| Crystal | Symmetry | Theory | Remark | Result |
|---|---|---|---|---|
| Y2Co5Ni5 | Pmmm, orthorhombic | r2SCAN meta-GGA | - | electronic density of states at the Fermi level N(EF) 0.67 per eV per atom |
| CaFeNiSi2 | C2, monoclinic | DFT-LDA | doubtful: it includes the strain energy of another functional's geometry | ΔE relative to the I-4m2 configuration 1.411 meV per atom |
| Y2Pd5Zn2In | P4/mbm, tetragonal | r2SCAN meta-GGA | - | interband contribution to ε2 at 3 eV 9.7; interband contribution to ε2 at 5 eV 7.7 |
| BaYZn2 | P4/mmm | r2SCAN meta-GGA | - | interband contribution to ε2 at 0.5 eV 40; interband contribution to ε2 at 0.75 eV 34; interband contribution to ε2 at 1 eV 23; interband contribution to ε2 at 1.25 eV 16; interband contribution to ε2 at 1.5 eV 18; interband contribution to ε2 at 2 eV 16 |